Calculated properties

HSE gives Cl on C's site next to Ti on Si's site in 4H-SiC (P63mc) (remark: shallow levels aren't counted) a highest stable charge of 3 e and a lowest stable charge of -1 e.
HSE gives Li_Al in corundum (Al2O3) (remark: the host may rearrange around Li_Al(+2); shallow levels aren't counted) a highest stable charge of 2 e.